Calculated properties

Y-Pt-Ga compound Y3Pt2Ga7 [Cmmm] by r²SCAN → unscreened Drude plasma energy 4.41 eV, smallest principal Drude plasma energy ħω_p 2.58 eV, position of the lowest plasmon resonance 14.25 eV, −ε′/ε″ (633 nm) 0.31, solar absorptivity of the opaque material 38 %, light transmittance τ_v of a 10 nm layer 24 %
MnPdCu2 [P4/mmm] by r²SCAN → site-projected magnetic moment of Mn 4.11 Bohr magnetons, site-projected magnetic moment of Pd 0.24 Bohr magnetons, site-projected magnetic moment of Cu 0.12 Bohr magnetons
strontium gallium silicide (Sr2GaSi2) [C2/m] by r²SCAN → reflectance dip wavelength 700 nm, reflectance at the dip 34 %
amorphous Si0.54Al0.24Y0.22O1.64N0.086 by r2SCAN+rVV10 (remark: a learned potential made the glass) → material density 3.16 g/cm^3
AlAsS3Se [P1] by SevenNet-l3i5 (machine-learned potential) → lowest zone-center optical phonon frequency (negative if imaginary) 59.87 1/cm
V3PO7(11-20) surface [R3m], thickness t = 4.0 Å by r²SCAN → surface ionization energy 4.13 eV
Sc-Mg-Ag-Ga compound Sc4MgAgGa2 [R-3m] by r²SCAN → nearest-neighbour Sc–Ag distance 2.85 Å, nearest-neighbour Sc–Ga distance 2.88 Å, nearest-neighbour Sc–Mg distance 2.99 Å
MgSbO3 [R-3], in the unit cell of MgBiO3 by GGA-PBEsol → lowest zone-center optical phonon frequency (negative if imaginary) 75.90 1/cm, mean high-frequency relative permittivity 5.955, direction-averaged n(0) 2.440, extraordinary minus ordinary refractive index -0.079
CsBC4N4 [C2/c], neutral C vacancy, 40-atom cell by LDA → total magnetic moment per cell 2 Bohr magnetons, largest single-site spin moment (m_max) 1.013 Bohr magnetons
calcium iridium phosphide (CaIr2P2) [P3221] by r²SCAN → average QTAIM atomic volume of Ca 13.5 Å^3, average QTAIM atomic volume of Ir 21.5 Å^3, average QTAIM atomic volume of P 16.4 Å^3
Ti-Au-In compound Ti2AuIn [P4/mmm] by r²SCAN → magnon band width 473 meV
yttrium aluminum oxide (YAl3O6) [C2/c] by r²SCAN → maximum polar-mode LO frequency ω_LO 930 1/cm